GeHfO₃ (space group Amm2, #38) by MACE-MPA-0 (machine-learned potential) → cell volume V (Z = 2) 142.4 Å³, volume per atom 14.24 Å³
Ti₂ZrHfN₂ (space group Pm, #6) by r²SCAN → cell volume V 84.14 Å³, number of atoms in the cell 6
Ru₂Ti (space group Cmcm, #63) by r²SCAN → volume of the conventional unit cell (156 atoms) 2217 Å³
YIrSn (space group Pnma) by r²SCAN → volume of the conventional unit cell (Z = 4) 254.6 Å³